Calculated properties

Q: What does r2SCAN give for thorium germanide (ThGe) (Cmcm, no. 63)?
A: The unit cell volume (8 atoms) is 208.6 Å³.

Q: What does r2SCAN give for WAl3 intermetallic (I4/mmm, no. 139)?
A: The unit cell volume is 119.4 Å³ and the number of atoms in the cell is 8.